| Formula | Space group | Method | Result |
|---|---|---|---|
| RbCu2SnCl8 | P-1 | r2SCAN+rVV10 | hole mass (at 22° from [10−1]) 2.6 m_e; hole mass (at 5° from [101]) 7.5 m_e |
| RaTeO3 | P21/m | r²SCAN | hole mass (at 3° from a) 0.84 m_e; hole mass (at 3° from the normal to the ab plane) 3.6 m_e; hole mass (along b) 5.9 m_e |
| Rb2(OH)Br | P21/m | r2SCAN+rVV10 | hole mass (along b) 6.0 m_e; hole mass (along c) 42 m_e |
| TbErCu2O4 | P-3m1 | r²SCAN | hole mass (in the ab plane) 2.6 m_e; hole mass (along c) 8.9 m_e |
| C10H16N6O6 | P21/c | r2SCAN+rVV10 | hole mass (along [101]) 43 m_e |
| CaAgSeF | P4/nmm | r²SCAN | hole mass (in the ab plane) 0.63 m_e |
| C22H16N2O8 | P-1 | r2SCAN+rVV10 | hole mass (at 3° from [011]) 8.7 m_e; hole mass (at 23° from [11−1]) 47 m_e |
| Pb2(C2O4)Br2 | C2/m | r2SCAN+rVV10 | hole mass (along b) 0.65 m_e; hole mass (at 3° from a) 1.1 m_e; hole mass (at 3° from the normal to the ab plane) 4.3 m_e |
| CaScO(AsO4) | C2/c | r²SCAN | hole mass (along c) 0.50 m_e; hole mass (along b) 28 m_e |
| Li3CuB3O7 | P-1 | r²SCAN | hole mass (at 2° from c) 14 m_e; hole mass (at 18° from b) 40 m_e |
| Ba3PN | Pmc21 | r2SCAN+rVV10 | hole mass (along b) 1.5 m_e; hole mass (along a) 1.8 m_e; hole mass (along c) 2.8 m_e |
| Li4FeNbO6 | C2 | r2SCAN+U | hole mass (along b) 4.0 m_e; hole mass (at 11° from [101]) 4.0 m_e; hole mass (at 11° from [10−1]) 6.4 m_e |
| NbOF3 | P-421m | r2SCAN+rVV10 | hole mass (along c) 1.1 m_e |
| FeP5O15 | P21/m | r2SCAN+U+rVV10 | hole mass (along b) 3.4 m_e; hole mass (at 2° from a) 4.1 m_e; hole mass (at 2° from the normal to the ab plane) 37 m_e |
| SrIn2S4 | Cmcm | r²SCAN | hole mass (along a) 1.1 m_e; hole mass (along c) 2.0 m_e; hole mass (along b) 2.5 m_e |
| C13H9ClFNO | Cc | r2SCAN+rVV10 | hole mass (along b) 4.7 m_e; hole mass (along c) 42 m_e |